Calculated properties

CsCl-type OsTi
functional: DFT (PBE)
cell volume (2 atoms): 29.59 Å³

A-type scandium(III) oxide
functional: rigid-ion Morse (force field)
cell volume (5 atoms): 58.74 Å³

tetragonal Mo4WB3 [I4/mcm]
functional: DFT (PBE)
cell volume: 381.1 Å³
number of atoms in the cell: 32

SiO2 [Cc]
functional: non-SCC DFTB (tight binding)
cell volume (Z = 8): 343.2 Å³
volume per atom: 14.30 Å³

CsCl-type ZnLa
functional: r2SCAN meta-GGA
cell volume (Z = 1): 52.88 Å³

Sb2Se3 [Fdd2]
functional: r²SCAN+rVV10
cell volume: 1138 Å³
number of atoms in the cell: 40

LaNi5Al7 [Imm2]
functional: r2SCAN meta-GGA
cell volume (26 atoms): 371.5 Å³

ScGaN2 [P4/mmm]
functional: MACE-MPA-0 (machine-learned potential)
cell volume: 43.27 Å³
number of formula units Z: 1

Sc7NbMo12O48 [P1]
functional: HSEsol
cell volume: 1222 Å³
number of atoms in the cell: 68

monoclinic AlLa [P21/m]
functional: DFT-LDA
cell volume: 109.9 Å³
number of atoms in the cell: 4

orthorhombic CaNa2S2 [Pbcn]
functional: r2SCAN meta-GGA
cell volume (20 atoms): 506.6 Å³

monoclinic Sc2S3 (scandium sesquisulfide) [C2/c]
functional: HISS+SOC
cell volume (Z = 4): 423.6 Å³